DFT results

Calculations on La2Au3Ge in Pmm2 with r²SCAN yield a DOS(EF) (with SOC) of 0.49 per eV per atom.

Calculations on Ca3Au2Al7 in R-3m with r²SCAN yield a DOS(EF) (with SOC) of 0.38 per eV per atom.